Simulation summary

r2SCAN meta-GGA run on cubic distrontium silicide (Fm-3m), (001) biaxial strain, ε = -0.8% finished: ρ = 3.081 g/cm³, mean distance to the closest neighbouring atom = 3.290 Å, minimum first-shell distance around Sr = 3.290 Å, largest Sr–ligand distance in the first coordination shell = 3.290 Å, out-of-plane strain normal to (001) = 0.267 %
r2SCAN meta-GGA run on MgNi2P (Cmcm) finished: reflectance at 450 nm = 39 %, reflectance at 550 nm = 51 %, reflectance at 633 nm = 52 %, reflectance at 650 nm = 52 %
r2SCAN meta-GGA run on DyRhSn (P-62m) finished: cell volume per atom = 20.8 Å³/atom
HSE06 with spin–orbit coupling run on junction between Mg0.5Hg0.5S and GaSb0.375P0.625 on GaAs(110) finished: valence band offset ΔEv (positive if lower in GaSb0.375P0.625) = -1.581 eV, calculated band gap Eg of Mg0.5Hg0.5S = 2.008 eV
DFT-LDA run on ordered Mg0.5Zn0.5SnTe2 (P2/m) (remark: doubtful: it includes the strain energy of another functional's geometry) finished: E_form = -0.35 eV/atom
r2SCAN meta-GGA run on KAl3Si2F18 (P-3m1) finished: ρ = 2.30 g/cm³, ΔE vs. competing phases = 37 meV/atom, atomization energy per atom = 5.13 eV/atom
r2SCAN+rVV10 with HSE06 band edges run on SrS(100)/Cs2HgO2(001) junction finished: valence band offset ΔEv (positive if lower in Cs2HgO2) = 1.65 eV, conduction band offset ΔEc (positive if lower in Cs2HgO2) = 1.66 eV
PET-OMAD-S (machine-learned potential) run on ordered SrLuCuSe0.5S2.5 (Cm) finished: transverse sound velocity vt of the polycrystalline aggregate = 2.389 km/s, Debye characteristic temperature from elastic data = 287.6 K
r2SCAN+rVV10 run on Cs2CrSe3 (Cmcm) finished: net magnetization = 0.33 μB/atom
r2SCAN+U run on Mn2UPuO8 (Cmmm) finished: cell volume per atom = 12.6 Å³/atom
r2SCAN meta-GGA run on Ba4TiRu3O12 (R-3m) finished: net magnetization = 0.00 μB/atom
GGA-PBEsol run on Sr2Pd3ZnGe4 (P-4m2), uniaxial strain ∥ [001]: +1% finished: cell volume per atom = 19.4 Å³/atom
r2SCAN meta-GGA run on Ni6ZnGa (P4/mmm) finished: avg. Bader vol. (Ni) = 11.2 Å^3, avg. Bader vol. (Zn) = 10.4 Å^3, avg. Bader vol. (Ga) = 10.9 Å^3
r2SCAN with spin–orbit coupling run on TiMnIr2 (P4/mmm) finished: μ_orb of Mn (spins ∥ c) = 0.051 Bohr magnetons, Ir orbital moment for magnetization along the b axis = -0.012 Bohr magnetons
GGA-PBEsol run on Cs5AuI4 (I4/mmm) finished: cell volume per atom = 54.0 Å³/atom
SevenNet-0 (machine-learned potential) run on Co9Al2Ga (Immm) finished: bulk modulus B0 = 200 GPa